compound, symmetry, case, functional, remark, result
Ca2MnO4, I41/acd, -, r²SCAN+U, -, rms displacement of Ca along c at 298 K 0.067 Å; r.m.s. amplitude of thermal vibration of Ca transverse to the c-axis at T = 298 K 0.092 Å; rms displacement of Mn along c at 298 K 0.058 Å; r.m.s. amplitude of thermal vibration of Mn transverse to the c-axis at T = 298 K 0.050 Å; rms displacement of O along c at 298 K 0.083 Å; r.m.s. amplitude of thermal vibration of O transverse to the c-axis at T = 298 K 0.084 Å
Tl2InPaS4, "P2/m, monoclinic", -, r²SCAN+rVV10 shifted to the HSE06 gap, -, n(589 nm) nearly ⊥ ab 3.06; refractive index n along [010] at λ = 589 nm 3.19; real part of the refractive index at 589 nm with the electric field 5° off the a axis 3.68
Ti3TeO8, P1, -, DFT-r2SCAN, -, electric field gradient (EFG) Vzz at tellurium nuclei -46.0 ×10²¹ V/m²; η of the EFG at Te 0.07
Ba3In2P4, "C2/c, monoclinic", "La incorporated on the Ba sublattice, lattice site 4e (0, 0.1, 0.25), growth environment where the defect forms most readily", r²SCAN+rVV10 with HSE06 band edges, -, formation energy at the VBM for charge state +1 -0.47 eV
KPb2CeBr8, "P2/m, monoclinic", -, r²SCAN+U, -, ΔE_hull 41 meV atom⁻¹; theoretical density 4.46 g/cm³
La5U2S12, "C2/m, monoclinic", -, DFT-HSE06, -, computed bandgap energy 0.17 eV
Zr4Rh7Ga6, Im-3m, -, DFT-r2SCAN, -, Fermi-level DOS projected onto Zr 4d orbitals (per eV per Zr atom) 1.20; Fermi-level DOS projected onto Rh 4d orbitals (per eV per Rh atom) 0.76; Fermi-level DOS projected onto Ga 4s orbitals (per eV per Ga atom) 0.031; Fermi-level DOS projected onto Ga 4p orbitals (per eV per Ga atom) 0.49
Ac4AsSe2S, P2/m, -, r²SCAN+rVV10, -, formation energy -2.14 eV per atom
AgInSe2, R3m, -, r²SCAN with spin–orbit coupling, "The undoped crystal's own electrons and holes change the coefficient by 10 μV/K or more up to 10²⁰ per cm³ at 300 K, up to 10²¹ at 600 K and up to 10²¹ at 900 K, and the second set's often at heavier doping and lower temperature too. Those values, of which some even have their sign reversed, hang on the overlap, and on giving electrons and holes the same relaxation time. r2SCAN can close a real gap. HSE06 gives these bands no gap", Seebeck coefficient Sa of the undoped material at room temperature -27 uV/K; Seebeck coefficient Sa of the undoped material at 600 K -18 uV/K; Seebeck coefficient Sa of the undoped material at 900 K -10 uV/K; Seebeck coefficient along c at zero doping and T = 300 K -72 uV/K; Seebeck coefficient along c at zero doping and T = 600 K -77 uV/K; Seebeck coefficient along c at zero doping and T = 900 K -74 uV/K
LiSbF6, "R-3, rhombohedral", -, DFT-r2SCAN, -, V/N 12.7 A^3/atom
a-In2O3-SnO2-GeO2 (molar ratio 53.8:38.5:7.7), -, -, r²SCAN+rVV10, a learned potential made the glass; this method failed its lab check; its conductivities tend to be low, harmonic (Allen-Feldman) thermal conductivity at 100 K 0.433 W/m-K; harmonic (Allen-Feldman) thermal conductivity at 150 K 0.564 W/m-K; harmonic (Allen-Feldman) thermal conductivity at 200 K 0.654 W/m-K; harmonic (Allen-Feldman) thermal conductivity at 250 K 0.716 W/m-K; harmonic (Allen-Feldman) thermal conductivity at 400 K 0.811 W/m-K; harmonic (Allen-Feldman) thermal conductivity at 500 K 0.839 W/m-K
AlVMoO7(010) surface, "Pnma, orthorhombic", "terminated by a half-occupied layer of O over a half-occupied layer of O, AlVMoO3, 2 O, 2 O and AlVMoO3, from the bulk band edges", DFT-HSE06, -, valence band maximum below the vacuum level 9.64 eV
fluorite-type LuH2, "Fm-3m, cubic", -, DFT-r2SCAN, -, mean atoms-in-molecules (AIM) charge on Lu 1.68 e; mean atoms-in-molecules (AIM) charge on H -0.84 e
Lu2Si2O7, P43212, -, DFT-r2SCAN, -, electric field gradient (EFG) Vzz at lutetium nuclei -18.4 ×10²¹ V/m²; η of the EFG at Lu 0.78; absolute value of eQV_zz/h at the lutetium nucleus 1556 MHz; highest Lu NQR frequency 312 MHz; electric field gradient (EFG) Vzz at silicon nuclei -3.15 ×10²¹ V/m²; η of the EFG at Si 0.69
BaZnOTe, "P6_3mc, hexagonal", temperature: 300 K, r²SCAN+rVV10, -, median heat-carrier MFP 20 nm; median phonon group velocity (heat-carrying modes) 1.7 km/s; κ-weighted median phonon relaxation time 11 ps
rhombohedral β-CuSCN, -, -, DFT-r2SCAN, -, longitudinal piezoelectric e constant maximised over direction 0.07 C m⁻²; maximum longitudinal piezoelectric coefficient d33* 2.5 pC/N; highest piezoelectric d constant for shear deformation 5.2 pC/N; magnitude of dh 1.0 pC/N; longitudinal piezoelectric g constant maximised over direction 57.3 mV m/N; highest electromechanical coupling constant K² (thickness mode) 0.1 %